r²SCAN gives GdNi2O4 (space group Fd-3m) a TC of 206 K, a magnetic transition temperature from mean-field theory (MFT) of 254 K, a Curie-Weiss temperature θCW of 66 K and an energy width of the spin-wave spectrum of 134 meV.
r²SCAN gives AgAlCr4Se8 (space group F-43m) a TC of 112 K, a magnetic transition temperature from mean-field theory (MFT) of 339 K, a Curie-Weiss temperature θCW of 339 K, an energy width of the spin-wave spectrum of 78 meV, a magnon stiffness of 60 meV Å² and an A_exch of 0.96 pJ/m.
r2SCAN+U gives LiTiSi2O6 clinopyroxene (space group C2/c) a TC of 2.4 K, a magnetic transition temperature from mean-field theory (MFT) of 4.5 K, a Curie-Weiss temperature θCW of 4.5 K, an energy width of the spin-wave spectrum of 4.5 meV, a magnon stiffness of 5.4 meV Å² and an A_exch of 0.02 pJ/m.
r²SCAN gives GdRhTe (space group F-43m) a TC of 18 K, a magnetic transition temperature from mean-field theory (MFT) of 21 K, a Curie-Weiss temperature θCW of 21 K, an energy width of the spin-wave spectrum of 1.8 meV, a magnon stiffness of 8.2 meV Å² and an A_exch of 0.33 pJ/m.
r²SCAN predicts that BaMo2(PO4)3 (space group R-3c) has a TC of 97 K, a magnetic transition temperature from mean-field theory (MFT) of 125 K, a Curie-Weiss temperature θCW of 125 K and an energy width of the spin-wave spectrum of 44 meV.
r²SCAN predicts that YTiCo4 (space group F-43m) has a TC of 764 K, a magnetic transition temperature from mean-field theory (MFT) of 1110 K, a Curie-Weiss temperature θCW of 1110 K and an energy width of the spin-wave spectrum of 875 meV.
r²SCAN predicts that Sc3Co2Cu (space group P4/mmm) has a TC of 591 K, a magnetic transition temperature from mean-field theory (MFT) of 747 K and a Curie-Weiss temperature θCW of 747 K.
r2SCAN+U gives InCr(BO3)2 (space group R-3) a TC of 13 K, a magnetic transition temperature from mean-field theory (MFT) of 21 K, a Curie-Weiss temperature θCW of 21 K, an energy width of the spin-wave spectrum of 5.3 meV, a magnon stiffness of 8.5 meV Å² and an A_exch of 0.11 pJ/m.